CoAl4 [I4/mmm, No. 139] by MS-B86bl => unit cell volume (10 atoms) 145.1 Å³, volume per atom 14.51 Å³
ScNbIn [I4mm, No. 107] by DFT-HSE06 => unit cell volume 124.5 Å³, number of atoms in the cell 6, volume per atom 20.75 Å³
Mo3Au [Pm-3n, No. 223] by DFT-HSE06 => unit cell volume (Z = 2) 124.9 Å³, volume per atom 15.61 Å³
Li5SbO5 [C2/m, No. 12] by DFT-HSE06 => unit cell volume (22 atoms) 211.9 Å³